Calculated properties

At the r2SCAN+U level, KPbMoF₆ in P3̄1c, #163 shows an effective density of states for holes at T = 300 K of 2.2e+21 cm^-3, a splitting between the top valence band and the next same-spin band of 0.00 eV and a depth of the opposite-spin valence-band top below the VBM of 1.99 eV.
At the r2SCAN level, Sr₂Pt₄BiSb₃ in P4̄m2, #115 shows a platinum 5d occupation number per atom of 9.2, a barycentre of the filled part of the Pt 5d band referenced to the Fermi energy of -3.41 eV, a bismuth 6s occupation number per atom of 1.8, a barycentre of the filled part of the Bi 6s band referenced to the Fermi energy of -11.27 eV, a bismuth 6p occupation number per atom of 3.3 and a barycentre of the filled part of the Bi 6p band referenced to the Fermi energy of -3.80 eV.
According to HSE06, Pr5C2Br8 in P-1 (remark: 4f levels left out) has a computed Eg (direct) of 0.89 eV.
According to r2SCAN, the 121Sb Mössbauer spectrum of Ta2Ru2SbAs in Pm has a mean isomer shift δ with respect to InSb of 3.14 mm/s.
At the r2SCAN+U level, ZnInMoO₄ in Imma, #74 shows a ΔE_hull of 26 meV/atom and a ρ_calc of 6.52 g/cm^3.
At the r2SCANh level, MgHgCd2S4 in I-42m shows a net magnetic moment μ of 0.00 μB/atom.
At the HSE06 level, TbCuS2 in P21/c (remark: 4f levels left out) shows a computed Eg (direct) of 2.18 eV.
At the r2SCAN level, PdAg₄Au₄ in I4/mmm, #139 shows a Vzz at the Pd nucleus of -1.67 ×10²¹ V/m², a Pd-site field-gradient asymmetry parameter of 0.00, an absolute value of the nuclear quadrupole coupling constant of palladium of 26.6 MHz, a highest zero-field quadrupole resonance frequency of the Pd nuclei of 7.98 MHz, a Vzz at the Ag nucleus of -0.74 ×10²¹ V/m² and an Ag-site field-gradient asymmetry parameter of 0.68.
According to r2SCAN, Pd₂HfIn in P4/mmm, #123 has an interband imaginary permittivity ε″ at 0.5 eV of 44, an interband imaginary permittivity ε″ at 0.75 eV of 30, an interband imaginary permittivity ε″ at 1 eV of 32, an interband imaginary permittivity ε″ at 1.25 eV of 25, an interband imaginary permittivity ε″ at 1.5 eV of 22 and an interband imaginary permittivity ε″ at 2 eV of 17.
At the PBEsol level, Cs₂RuCl₂Br₄ in I4/mmm, #139 shows a density of electronic states g(E) within roughly 0.2 eV on either side of the Fermi level of 0.703 states/eV per atom, a spin polarization near EF of -99.89 % and a largest on-site spin moment of 1.379 Bohr magnetons.
At the PBEsol+D3 level, delafossite CuInO₂ in R3̄m, #166 shows a computed minimum direct band gap of 0.623 eV.
At the PET-OMat-S (machine-learned potential) level, MoBO₄ in I4̄, #82 (remark: doubtful: it relaxed to a cell whose proportions differ from the given one's by over 8%) shows a VRH shear modulus G of 11.48 GPa, a VRH-averaged elastic modulus E of 28.51 GPa, an elastic stiffness coefficient c11 of 44.24 GPa, an elastic stiffness coefficient c12 of -9.12 GPa, an elastic stiffness coefficient c13 of 18.16 GPa and an elastic stiffness coefficient c33 of 30.71 GPa.
At the r2SCAN level, Ba₁₂Sr₃Mg in P4/mmm, #123 shows a volume per atom of 61.4 A^3/atom.
At the r2SCAN+U and HSE06 level, spinel MgFe₂O₄ shows a highest infrared-active longitudinal optical mode frequency of 676 cm-1.
At the r2SCAN and r2SCAN+rVV10 level, TiO(IO₃)₂ in Cmc2₁, #36 (remark: signs depend on the cell's orientation) shows a linear electrooptic coefficient r33 (electronic only) of 3.02 pm/V, a linear electrooptic coefficient r13 (electronic only) of 0.55 pm/V, a linear electrooptic coefficient r51 (electronic only) of 0.41 pm/V, a linear electrooptic coefficient r23 (electronic only) of 0.18 pm/V and a linear electrooptic coefficient r42 (electronic only) of 0.16 pm/V.
At the r2SCAN with HSE06 band edges level, Tm(Zn) in ordered Mg₀.₇₅Zn₀.₂₅S in P4̄3m, #215 (remark: further charges may be stable) shows an emission bandwidth at 300 K for hole capture by a center of charge 0 of 0.55 eV.